First-principles data

Si3As11 in Pm, gap: HSE06, wavelength: 589, thickness: 500 by r2SCAN with independent particles and HSE06's gap, where absorption reaches 1 per μm (remark: by direct transitions alone, 0.22 eV above the indirect gap) → optical absorption edge taken at α = 1 μm⁻¹ 1.14 eV
orthorhombic gallium(III) selenide by r2SCAN with independent particles and HSE06's gap, where absorption reaches 1 per μm (remark: by direct transitions alone, 0.46 eV above the indirect gap) → optical absorption edge taken at α = 1 μm⁻¹ 2.13 eV
ecandrewsite (zinc metatitanate) by r2SCAN+rVV10 with independent particles and HSE06's gap, where absorption reaches 1 per μm (remark: by direct transitions alone, 0.11 eV above the indirect gap) → optical absorption edge taken at α = 1 μm⁻¹ 4.88 eV